DFT results

formula; space group; method; result
orthorhombic Ba₆SnGe₂; #71; r²SCAN; splitting between the top valence band and the next same-spin band 0.09 eV
cubic Sr₂TaMoO₆; #225; r2SCAN+U; splitting between the top valence band and the next same-spin band 0.46 eV
triclinic Ti₁₁O₁₄; #2; r2SCAN+U; splitting between the top valence band and the next same-spin band 0.08 eV
monoclinic Na₂CeSbTe₄; #10; r2SCAN+rVV10; "splitting between the top valence band and the next same-spin band 0.59 eV; absolute VBM↑–VBM↓ separation 0.60 eV"